DFT results

Task: estimate the PBEsol+DMFT result for MgRu₂Al₃ in P4/mmm.
Answer: coefficient of the T-linear term in the electronic heat capacity 3.318 mJ/(mol K²)